Calculated properties

1. PdTlCsS2 [No. 8]: r2SCAN volume of the unit cell (10 atoms) 279.8 Å³